DFT results

## Fd-3m MgAl2O4(110) on Cmce P(010)
r2SCAN+rVV10 results
work of separation: 0.41 J/m²
shortest interfacial contact distance: 2.66 Å
interface dipole: 0.57 eV

## F-43m BN(110) on P42/mnm GeO2(110)
r2SCAN+rVV10 results
work of separation: 0.20 J/m²
shortest interfacial contact distance: 1.47 Å
interface dipole: 0.94 eV